DFT results

1. PdZnIn in Pnma: DFT (r2SCAN) volume of the conventional unit cell 203.9 Å³, number of formula units Z 4
2. Ba2InGaO5 in Imma: DFT (r2SCAN) volume of the conventional unit cell (Z = 4) 565.9 Å³, volume per atom 15.72 Å³
3. KAuS in Pnma, orthorhombic: DFT (r2SCAN) volume of the conventional unit cell 372.6 Å³, number of atoms in the cell 12
4. wurtzite zinc monosulfide: DFT (PBE) volume of the conventional unit cell (Z = 2) 80.92 Å³
5. LiAlF4 in F-43m: DFT (r2SCAN) volume of the conventional unit cell 537.8 Å³, number of atoms in the cell 24
6. dipotassium trimolybdate in C2/c, monoclinic: DFT (PBEsol) volume of the conventional unit cell (Z = 4) 984.6 Å³
7. YZr26O54 in Fm-3m: DFT (r2SCAN) volume of the conventional unit cell 3580 Å³, number of formula units Z 4, volume per atom 11.05 Å³
8. La4Cu2LiZnSi4 in Imm2, orthorhombic: DFT (r2SCAN) volume of the conventional unit cell (24 atoms) 532.2 Å³